1. ScNbPt2Sn2 [I-42d]: PBE magnetic moment 0.00 μB/formula unit
2. Ca2Hf3O8 [C2/m]: r²SCAN0 magnetic moment 0.00 μB/formula unit
3. KAsO3 [I4132]: r2SCAN magnetic moment 0.00 μB/formula unit
4. Al2TeS2 [Cc]: r2SCAN magnetic moment 0.00 μB/formula unit
5. LiBaP [P63/mmc]: HSE06 magnetic moment 0.00 μB/formula unit
6. Bi3Se2S2 [C2/m]: r²SCAN+rVV10 magnetic moment 0.00 μB/formula unit
7. TiFe2Al [P4/mmm]: r2SCAN (remark: other calculations of this phase find no net moment) magnetic moment 0.63 μB/formula unit
8. FeAl2TiN4 [P3m1]: r2SCAN (remark: the magnetic order is undecided) magnetic moment 0.00 μB/formula unit
9. LiSmAg2P2 [P-3m1]: PBEsol (remark: another spin order may be lower) magnetic moment 5.28 μB/formula unit
10. LaCoSb2 [P4/nmm]: r²SCAN+rVV10 (remark: other calculations of this phase find no net moment) magnetic moment 1.24 μB/formula unit
11. Pb26SiS27 [R3m]: r²SCAN+rVV10 magnetic moment 0.00 μB/formula unit
12. KLi2Br3 [P-4m2]: r²SCAN+rVV10 magnetic moment 0.00 μB/formula unit
13. Sr8Co3Ru [Pm-3m]: PBEsol+SOC (remark: doubtful; another spin order may be lower) magnetic moment 2.11 μB/formula unit
14. Hf2Ti2N3 [R3m]: PBEsol (remark: doubtful) magnetic moment 0.41 μB/formula unit
15. ScIBr [P21/m]: r²SCAN+rVV10 magnetic moment 0.00 μB/formula unit
16. PbTi2ZrO6 [P4/mmm]: PBEsol magnetic moment 0.46 μB/formula unit
17. Sc2HfVO [P4/mmm]: PBEsol (remark: not the ground state) magnetic moment 1.16 μB/formula unit
18. La3MnGaS7 [P63]: HSE06 (remark: not the ground state) magnetic moment 5.00 μB/formula unit
19. KBa(N3)2F [I4/mcm]: r²SCAN+rVV10 magnetic moment 0.00 μB/formula unit
20. Hf2Mn2N [Cmmm]: PBEsol (remark: another spin order may be lower) magnetic moment 3.21 μB/formula unit
21. TlPbUCl6 [P-31c]: r²SCAN+U magnetic moment 3.00 μB/formula unit
22. CsFe2Se3 [Cmcm]: r²SCAN+rVV10 magnetic moment 0.00 μB/formula unit
23. cubic Laves phase PuIr2: r2SCAN magnetic moment 0.00 μB/formula unit
24. Cr5O12 [R-3]: r²SCAN+U magnetic moment 0.00 μB/formula unit
25. Sr2AlSbO5 [P21/c]: r2SCAN magnetic moment 0.00 μB/formula unit
26. KBr3 [Pbcn]: r²SCAN+rVV10 magnetic moment 0.00 μB/formula unit
27. BaHgO2 [P-31m]: r2SCAN magnetic moment 0.00 μB/formula unit
28. Li2CuO2 [Immm]: r²SCAN+U+rVV10 magnetic moment 0.00 μB/formula unit
29. VO2 [I41/amd]: PBE (remark: another spin order may be lower) magnetic moment 1.00 μB/formula unit
30. MnH2P2O7 [C2/c]: r²SCAN+U magnetic moment 0.00 μB/formula unit
31. CaPdF6 [R-3]: r²SCAN+rVV10 magnetic moment 0.00 μB/formula unit
32. Ag6SiO4(SeO4) [I41/amd]: r2SCAN magnetic moment 0.00 μB/formula unit